First-principles data

DFT-r2SCAN run on spinel-type C4CdK2N4 finished: unit cell volume = 2130 Å³, number of atoms in the cell = 88